Ca2SiSe4 in Pnma, P on Si's site / DD-RSH-CAM / E(+/0) - E$_{VBM}$ 2.71 eV / E$_{CBM}$ - E(+/0) 1.50 eV / E(0/-) - E$_{VBM}$ 2.92 eV / E$_{CBM}$ - E(0/-) 1.29 eV
LiBeN in P2$_{1}$/c, #14, $\mathrm{H_{i}}$ / DD-RSH-CAM / E(+/-) - E$_{VBM}$ 3.07 eV / E$_{CBM}$ - E(+/-) 1.89 eV
orthorhombic Sc$_{2}$Mo$_{3}$O$_{12}$, $\mathrm{F_{O}}$, Wyckoff 8d, x = 0.17, y = 0.36, z = 0.2 / r2SCAN with HSE06 band edges (remark: further charges may be stable) / E(+/0) - E$_{VBM}$ 4.09 eV / E$_{CBM}$ - E(+/0) 1.06 eV
2H-MoS$_{2}$ in P6$_{3}$/mmc, #194, ($\mathrm{Cl_{S}}$–$\mathrm{V_{S}}$) defect complex / hybrid DFT (HSE06) (remark: Cl_S–v_S(+1) has its parts in two layers) / E(+/0) - E$_{VBM}$ 0.22 eV / E$_{CBM}$ - E(+/0) 1.21 eV
In$_{3}$GaO$_{6}$ in R$\bar{3}$, #148, $\mathrm{In_{i}}$ / hybrid DFT (HSE06) (remark: further charges may be stable) / E(3+/2+) - E$_{VBM}$ 2.79 eV / E$_{CBM}$ - E(3+/2+) 0.21 eV / E(2+/+) - E$_{VBM}$ 2.90 eV / E$_{CBM}$ - E(2+/+) 0.09 eV / E(+/0) - E$_{VBM}$ 2.97 eV / E$_{CBM}$ - E(+/0) 0.02 eV
alpha-Al$_{2}$O$_{3}$, $\mathrm{Si_{O}}$ / r2SCAN with HSE06 band edges (remark: further charges may be stable) / E(0/-) - E$_{VBM}$ 5.63 eV / E$_{CBM}$ - E(0/-) 2.47 eV / E(-/2-) - E$_{VBM}$ 6.79 eV / E$_{CBM}$ - E(-/2-) 1.30 eV
RbZr$_{2}$(PO$_{4}$)$_{3}$ in R$\bar{3}$c, #167, $\mathrm{C_{O}}$, on the 36f position with (x, y, z) = (0.05, 0.21, 0.2) / r2SCAN with HSE06 band edges (remark: further charges may be stable) / E(-/2-) - E$_{VBM}$ 4.72 eV / E$_{CBM}$ - E(-/2-) 1.60 eV
Cu$_{2}$CdSnTe$_{3}$S in Cm, #8, $\mathrm{H_{i}}$ / hybrid DFT (HSE06) / E(+/0) - E$_{VBM}$ 0.71 eV / E$_{CBM}$ - E(+/0) 0.02 eV
Ba$_{3}$HfF$_{10}$ in Cmcm, #63, $\mathrm{Ba_{i}}$ / hybrid DFT (HSE06) (remark: further charges may be stable) / E(2+/+) - E$_{VBM}$ 6.68 eV / E$_{CBM}$ - E(2+/+) 2.27 eV / E(+/0) - E$_{VBM}$ 7.52 eV / E$_{CBM}$ - E(+/0) 1.43 eV
cubic antiperovskite Ca$_{3}$BiN, $\mathrm{O_{N}}$ / DD-RSH-CAM / E(+/0) - E$_{VBM}$ 1.08 eV / E$_{CBM}$ - E(+/0) 0.00 eV
tilasite (CaMg(AsO$_{4}$)F), $\mathrm{H_{i}}$ / r2SCAN with HSE06 band edges / E(+/-) - E$_{VBM}$ 4.37 eV / E$_{CBM}$ - E(+/-) 1.95 eV
monoclinic HfO$_{2}$ in P2$_{1}$/c, #14, ($\mathrm{Ti_{Hf}}$–$\mathrm{H_{i}}$) defect complex / PBE0 / E(+/0) - E$_{VBM}$ 3.71 eV / E(0/2-) - E$_{VBM}$ 4.78 eV / E(2-/3-) - E$_{VBM}$ 5.88 eV
InNbO$_{4}$ in C2/m, #12, $\mathrm{W_{Nb}}$ / r2SCAN with HSE06 band edges (remark: further charges may be stable) / E(+/0) - E$_{VBM}$ 3.98 eV
C$_{9}$H$_{7}$NO$_{4}$Zn in C2/c, #15, $\mathrm{V_{N}}$ / DD-RSH-CAM / E(+/0) - E$_{VBM}$ 1.54 eV / E$_{CBM}$ - E(+/0) 4.85 eV / E(0/-) - E$_{VBM}$ 4.26 eV / E$_{CBM}$ - E(0/-) 2.13 eV
TlAlSiO4 in Pnma, Ti on Al's site / hybrid DFT (HSE06) (remark: further charges may be stable) / E(+/0) - E$_{VBM}$ 4.18 eV / E$_{CBM}$ - E(+/0) 0.65 eV
SrGa$_{2}$O$_{4}$ in P2$_{1}$/c, #14, $\mathrm{Mn_{Ga}}$, Wyckoff 4e, x = 0.22, y = 0.56, z = 0.37 / hybrid DFT (HSE06) / E(2+/+) - E$_{VBM}$ 1.15 eV / E$_{CBM}$ - E(2+/+) 3.78 eV / E(+/0) - E$_{VBM}$ 2.04 eV / E$_{CBM}$ - E(+/0) 2.90 eV / E(0/-) - E$_{VBM}$ 3.38 eV / E$_{CBM}$ - E(0/-) 1.55 eV
MgZnSe$_{2}$ in Pmn2$_{1}$, #31, $\mathrm{V_{Mg}}$ / hybrid DFT (HSE06) (remark: further charges may be stable) / E(2+/0) - E$_{VBM}$ 0.74 eV / E$_{CBM}$ - E(2+/0) 2.27 eV / E(0/-) - E$_{VBM}$ 1.11 eV / E$_{CBM}$ - E(0/-) 1.90 eV / E(-/2-) - E$_{VBM}$ 1.18 eV / E$_{CBM}$ - E(-/2-) 1.83 eV
α-Si$_{3}$N$_{4}$, $\mathrm{P_{i}}$ / hybrid DFT (HSE06) (remark: further charges may be stable) / E(3+/2+) - E$_{VBM}$ 0.75 eV / E$_{CBM}$ - E(3+/2+) 5.38 eV / E(2+/+) - E$_{VBM}$ 1.82 eV / E$_{CBM}$ - E(2+/+) 4.31 eV / E(+/0) - E$_{VBM}$ 2.54 eV / E$_{CBM}$ - E(+/0) 3.59 eV
SrZr(PO$_{4}$)$_{2}$ in P$\bar{1}$, #2, $\mathrm{N_{O}}$, Wyckoff 2i, at 0.19 0.42 0.97 in direct coordinates / hybrid DFT (HSE06) / E(3+/2+) - E$_{VBM}$ 0.46 eV / E$_{CBM}$ - E(3+/2+) 5.63 eV / E(0/-) - E$_{VBM}$ 2.08 eV / E$_{CBM}$ - E(0/-) 4.01 eV
Ag$_{2}$SnGeS$_{4}$ in Pmn2$_{1}$, #31, $\mathrm{V_{Ag}}$ / r2SCAN with HSE06 band edges / E(0/-) - E$_{VBM}$ 0.03 eV / E$_{CBM}$ - E(0/-) 2.16 eV
ScO$_{2}$ in C2/m, #12, $\mathrm{Cl_{O}}$, Wyckoff 4i, at 0.4 0 0.55 in direct coordinates / hybrid DFT (HSE06) (remark: further charges may be stable) / E(+/-) - E$_{VBM}$ 2.87 eV / E$_{CBM}$ - E(+/-) 2.44 eV
Cd$_{4}$Te$_{3}$S in Pmm2, #25, $\mathrm{V_{S}}$ / DD-RSH-CAM / E(2+/0) - E$_{VBM}$ 0.94 eV / E$_{CBM}$ - E(2+/0) 0.76 eV
TiSn2O4 in P42/mbc, Nb on Ti's site / r2SCAN with HSE06 band edges / E(0/-) - E$_{VBM}$ 1.62 eV
MgMoTeO$_{6}$ in P2$_{1}$2$_{1}$2, #18, $\mathrm{Mg_{Te}}$ / r2SCAN+rVV10 with HSE06 band edges (remark: further charges may be stable) / E(-/2-) - E$_{VBM}$ 2.01 eV / E$_{CBM}$ - E(-/2-) 2.18 eV